Computed values

Task: estimate the PBEsol result for Rb2PbCd2Se4 (space group C2/m) (at 6 GPa).
Answer: calculated direct band gap 1.798 eV

Task: estimate the r²SCAN+U shifted to the HSE06 gap result for K2UMoO6 (space group I4/mmm, no. 139).
Answer: refractive index in the long-wavelength limit 2.48, ion-clamped dielectric constant 6.15, optical constant n at 589 nm 1.86, direct absorption edge (α = 1 μm⁻¹) 1.62 eV, calculated absorption threshold measured from the band-gap energy 0.38 eV and direct absorption edge (α = 10 μm⁻¹) 1.79 eV

Task: estimate the r²SCAN with HSE06 band edges result for a P-on-Ga antisite defect in chalcopyrite Ga2AsP (space group I-42d, no. 122).
Answer: (-1/-2) charge transition level above the VBM 1.88 eV and (-1/-2) charge transition level below the CBM 0.17 eV

Q: What does r²SCAN give for Os-189 Moessbauer spectrometry of ThOsH6 (space group R-3m, no. 166)?
A: The Os isomer shift relative to a ¹⁸⁹Ir source is -0.34 mm/s.

Q: What does r²SCAN+rVV10 give for Na3CePr2S6 (space group C2/m, no. 12)?
A: The conduction-band density-of-states effective mass is 0.98 m_0, the Nc at 300 K is 2.4e+19 per cm³, the E(next same-spin CB) − E(lowest CB) is 0.22 eV, the absolute energy difference between the majority- and minority-spin conduction band edges is 0.06 eV, the hole density-of-states effective mass is 19 m_0 and the hole effective density of states (Nv) at 300 K is 2.1e+21 per cm³.

Task: estimate the r²SCAN+rVV10 result for Mg9Sb2Te6 (space group P-3m1, no. 164).
Answer: bulk modulus K 50 GPa

Q: What does r²SCAN with HSE06 band edges give for Dion–Jacobson CsBa2Ta3O10?
A: The p-type pinning energy E_pin(p) − E_VBM is 1.62 eV.

Q: What does r²SCAN+U give for Li2Co3O6 (space group Cc)?
A: The dNN(Co–O) is 1.86 Å and the dNN(Li–O) is 2.06 Å.